[DFT-r2SCAN] AgGaOS (P2_1/c): powder SHG coefficient = 0.00 pm/V, max. d_SHG (all polarizations parallel) = 0.00 pm/V